Calculated properties

crystal & space group & method & unit cell volume (16 atoms) [Å³] \\
\hline
MgCd₃Se₂Te₂ & Cmm2 & GGA-PBEsol & 490.5 \\